Formula & Space group & Method & DOS at the Fermi level (SOC included) [per eV per atom] \\
\hline
MnNi2PdPt & P21/m & r²SCAN & 0.74 \\
BaLa2Te3 & Immm & r²SCAN+rVV10 & 0.52 \\